DFT results

Q: What does r2SCAN give for Ca$_3$Ni$_2$Ge$_8$ (Cmmm)?
A: The hull distance is 76 meV/atom, the energy of cohesion is 3.99 eV atom⁻¹, the N(E$_F$) is 0.31 per eV per atom, the unenhanced Sommerfeld coefficient γ is 9.5 mJ/(mol K²) and the theoretical density is 5.40 g/cm³.

Q: What does r²SCAN+rVV10 give for Ta$_3$SiTe$_6$ (Pnma)?
A: The hull distance is 0.0 meV/atom, the energy of cohesion is 4.93 eV atom⁻¹, the N(E$_F$) is 0.37 per eV per atom, the unenhanced Sommerfeld coefficient γ is 8.7 mJ/(mol K²), the theoretical density is 8.52 g/cm³ and the E$_{form}$ (SOC) is -0.437 eV atom⁻¹.

Task: estimate the r2SCAN result for LaAu4Ga3 (P4/mmm).
Answer: hull distance 37 meV/atom, energy of cohesion 3.78 eV atom⁻¹, N(E$_F$) 0.44 per eV per atom, unenhanced Sommerfeld coefficient γ 8.40 mJ/(mol K²), theoretical density 11.72 g/cm³ and E$_{form}$ (SOC) -0.521 eV atom⁻¹

Task: estimate the r2SCAN result for Al (R-3m).
Answer: hull distance 24 meV/atom, energy of cohesion 3.57 eV atom⁻¹, N(E$_F$) 0.38 per eV per atom, unenhanced Sommerfeld coefficient γ 0.89 mJ/(mol K²) and theoretical density 2.80 g/cm³
Experimentally, Al (Fm-3m) has a cohesive energy of 3.36 eV per atom (sublimation energy). Experimentally, Al (fcc, Fm-3m) has a Sommerfeld coefficient of 1.4 mJ/(mol K²) and a density of 2.7 g/cm³.

Q: What does r2SCAN give for Ca$_5$Au$_2$Cd (I4/mcm)?
A: The hull distance is 0.0 meV/atom, the energy of cohesion is 2.89 eV atom⁻¹, the N(E$_F$) is 0.66 per eV per atom, the unenhanced Sommerfeld coefficient γ is 12.56 mJ/(mol K²), the theoretical density is 5.00 g/cm³ and the E$_{form}$ (SOC) is -0.604 eV atom⁻¹.

Task: estimate the r²SCAN+rVV10 result for Sr$_2$Au$_2$SbP (P-6m2).
Answer: hull distance 48 meV/atom, energy of cohesion 3.95 eV atom⁻¹, N(E$_F$) 0.07 per eV per atom, unenhanced Sommerfeld coefficient γ 0.96 mJ/(mol K²), theoretical density 7.88 g/cm³ and E$_{form}$ (SOC) -0.981 eV atom⁻¹

Task: estimate the r2SCAN result for Mg5Rh6Sn (Cmmm).
Answer: hull distance 0.0 meV/atom, energy of cohesion 4.28 eV atom⁻¹, N(E$_F$) 0.35 per eV per atom, unenhanced Sommerfeld coefficient γ 10.0 mJ/(mol K²), theoretical density 7.91 g/cm³ and E$_{form}$ (SOC) -0.570 eV atom⁻¹

Q: What does r2SCAN give for Hf$_2$RhAu$_3$ (P4mm)?
A: The hull distance is 0.0 meV/atom, the energy of cohesion is 5.45 eV atom⁻¹, the N(E$_F$) is 0.43 per eV per atom, the unenhanced Sommerfeld coefficient γ is 6.12 mJ/(mol K²), the theoretical density is 16.37 g/cm³ and the E$_{form}$ (SOC) is -0.744 eV atom⁻¹.

Task: estimate the r2SCAN result for RhPt$_5$Sn$_2$ (Pbam).
Answer: hull distance 0.0 meV/atom, energy of cohesion 5.44 eV atom⁻¹, N(E$_F$) 0.53 per eV per atom, unenhanced Sommerfeld coefficient γ 10.00 mJ/(mol K²), theoretical density 17 g/cm³ and E$_{form}$ (SOC) -0.362 eV atom⁻¹

Task: estimate the r2SCAN result for Ca$_3$AgGa$_3$Sn$_2$ (P-62m).
Answer: hull distance 81 meV/atom, energy of cohesion 3.19 eV atom⁻¹, N(E$_F$) 0.22 per eV per atom, unenhanced Sommerfeld coefficient γ 4.59 mJ/(mol K²), theoretical density 5.31 g/cm³ and E$_{form}$ (SOC) -0.507 eV atom⁻¹

Q: What does r2SCAN give for La$_3$ZnO$_6$ (Cmc2$_1$)?
A: The hull distance is 89 meV/atom, the energy of cohesion is 6.05 eV atom⁻¹, the N(E$_F$) is 0.25 per eV per atom, the unenhanced Sommerfeld coefficient γ is 5.8 mJ/(mol K²) and the theoretical density is 6.02 g/cm³.

Q: What does r²SCAN+rVV10 give for HfTaSe (P4/nmm)?
A: The hull distance is 44 meV/atom, the energy of cohesion is 6.78 eV atom⁻¹, the N(E$_F$) is 0.62 per eV per atom, the unenhanced Sommerfeld coefficient γ is 4.38 mJ/(mol K²), the theoretical density is 12.21 g/cm³ and the E$_{form}$ (SOC) is -0.874 eV atom⁻¹.

Task: estimate the r2SCAN result for YAuSi (P6$_3$/mmc).
Answer: hull distance 0.0 meV/atom, energy of cohesion 4.99 eV atom⁻¹, N(E$_F$) 0.44 per eV per atom, unenhanced Sommerfeld coefficient γ 3.09 mJ/(mol K²), theoretical density 8.40 g/cm³ and E$_{form}$ (SOC) -0.951 eV atom⁻¹

Q: What does r2SCAN give for Mo$_{12}$NiSi$_3$ (Pmmm)?
A: The hull distance is 18 meV/atom, the energy of cohesion is 5.63 eV atom⁻¹, the N(E$_F$) is 0.45 per eV per atom, the unenhanced Sommerfeld coefficient γ is 17.0 mJ/(mol K²) and the theoretical density is 9.26 g/cm³.

Task: estimate the r2SCAN result for Ca2Cu3GaGe4 (P-4m2).
Answer: hull distance 21 meV/atom, energy of cohesion 3.81 eV atom⁻¹, N(E$_F$) 0.22 per eV per atom, unenhanced Sommerfeld coefficient γ 5.2 mJ/(mol K²) and theoretical density 5.93 g/cm³

Task: estimate the r2SCAN result for AgF (P2$_1$/m).
Answer: hull distance 9 meV/atom, energy of cohesion 3.02 eV atom⁻¹, N(E$_F$) 0.03 per eV per atom, unenhanced Sommerfeld coefficient γ 0.16 mJ/(mol K²) and theoretical density 7.35 g/cm³
Measurements on AgF (NaCl type, Fm-3m) find a cohesive energy of 135.5 kcal/mol. Measurements on AgF (rock salt (B1), Fm-3m) find a density of 7.076 g/cm³.

Q: What does r2SCAN give for VB3 (C2/m)?
A: The hull distance is 35 meV/atom, the energy of cohesion is 6.36 eV atom⁻¹, the N(E$_F$) is 0.18 per eV per atom, the unenhanced Sommerfeld coefficient γ is 1.68 mJ/(mol K²) and the theoretical density is 4.49 g/cm³.

Task: estimate the r2SCAN result for Yb5Fe4Al17Si6 (P4/mmm).
Answer: hull distance 90 meV/atom, energy of cohesion 3.98 eV atom⁻¹, N(E$_F$) 0.39 per eV per atom, unenhanced Sommerfeld coefficient γ 29.8 mJ/(mol K²), theoretical density 5.49 g/cm³ and E$_{form}$ (SOC) -0.303 eV atom⁻¹

Task: estimate the r2SCAN result for Pd$_8$Au$_2$S (P-1).
Answer: hull distance 17 meV/atom, energy of cohesion 4.00 eV atom⁻¹, N(E$_F$) 0.50 per eV per atom, unenhanced Sommerfeld coefficient γ 12.9 mJ/(mol K²), theoretical density 12.28 g/cm³ and E$_{form}$ (SOC) -0.122 eV atom⁻¹

Task: estimate the r2SCAN result for Ba$_2$MgAg (Amm2).
Answer: hull distance 47 meV/atom, energy of cohesion 2.29 eV atom⁻¹, N(E$_F$) 0.77 per eV per atom, unenhanced Sommerfeld coefficient γ 7.20 mJ/(mol K²) and theoretical density 4.14 g/cm³

Q: What does r2SCAN give for La$_{10}$ZnSi$_5$ (Fmm2)?
A: The hull distance is 9 meV/atom, the energy of cohesion is 4.61 eV atom⁻¹, the N(E$_F$) is 0.78 per eV per atom, the unenhanced Sommerfeld coefficient γ is 29.4 mJ/(mol K²) and the theoretical density is 5.81 g/cm³.

Task: estimate the r2SCAN result for CaPd2SiAs (I4mm).
Answer: hull distance 74 meV/atom, energy of cohesion 4.42 eV atom⁻¹, N(E$_F$) 0.43 per eV per atom, unenhanced Sommerfeld coefficient γ 5.05 mJ/(mol K²) and theoretical density 6.58 g/cm³

Task: estimate the r2SCAN result for Ba$_2$Sr$_3$Ca$_2$ (C2/m).
Answer: hull distance 14 meV/atom, energy of cohesion 1.95 eV atom⁻¹, N(E$_F$) 0.50 per eV per atom, unenhanced Sommerfeld coefficient γ 8.26 mJ/(mol K²) and theoretical density 2.66 g/cm³

Task: estimate the r²SCAN+rVV10 result for Y$_8$SeS$_3$ (R-3m).
Answer: hull distance 51 meV/atom, energy of cohesion 5.34 eV atom⁻¹, N(E$_F$) 0.56 per eV per atom, unenhanced Sommerfeld coefficient γ 15.8 mJ/(mol K²) and theoretical density 4.67 g/cm³